With r²SCAN+rVV10 with HSE06 band edges, we obtain for NaHoS$_2$(0001) [R-3m] grown on GaAs(111)A [F-43m], fit 3 (remark: 4f levels left out) a VBO (NaHoS$_2$ − GaAs) of -2.12 eV and a CBO (NaHoS$_2$ − GaAs) of -0.316 eV.
Calculations on P21/c LaTaO4(001) on Ibam SiS2(010) with r²SCAN+rVV10 with HSE06 band edges yield a VBO (LaTaO$_4$ − SiS$_2$) of 0.0196 eV and a CBO (LaTaO$_4$ − SiS$_2$) of 1.14 eV.
With r²SCAN+rVV10 with HSE06 band edges, we obtain for GeTe(100) [Fm-3m] grown on ZnS(110) [F-43m] a VBO (GeTe − ZnS) of 1.89 eV and a CBO (GeTe − ZnS) of -1.23 eV.
With r²SCAN+rVV10 with HSE06 band edges, we obtain for AgI(110) [F-43m] grown on BN(110) [F-43m] a VBO (AgI − BN) of 1.72 eV and a CBO (AgI − BN) of -1.80 eV.
Calculations on Al$_2$TiO$_5$(010) [Cmcm] grown on SrMoO$_4$(101) [I4$_1$/a] with r²SCAN+rVV10 with HSE06 band edges yield a VBO (Al$_2$TiO$_5$ − SrMoO$_4$) of -0.30 eV and a CBO (Al$_2$TiO$_5$ − SrMoO$_4$) of -0.76 eV.
With r²SCAN+rVV10 with HSE06 band edges, we obtain for Pmc21 AlGaN2(010) [wurtzite (10-10)] on Pnma GeS(100) a VBO (AlGaN$_2$ − GeS) of -1.61 eV and a CBO (AlGaN$_2$ − GeS) of 1.09 eV.
With r²SCAN+rVV10 with HSE06 band edges, we obtain for GeTe(111) [Fm-3m] grown on Sb$_2$Te$_2$Se(0001) [R-3m] a VBO (GeTe − Sb$_2$Te$_2$Se) of 0.525 eV and a CBO (GeTe − Sb$_2$Te$_2$Se) of 0.600 eV.
With r²SCAN+rVV10 with HSE06 band edges, we obtain for HgCdO$_2$(100) [C2/m] grown on ScAlN$_2$(010) [Pmc2$_1$] [wurtzite (10-10)] a VBO (HgCdO$_2$ − ScAlN$_2$) of -1.08 eV and a CBO (HgCdO$_2$ − ScAlN$_2$) of -3.44 eV.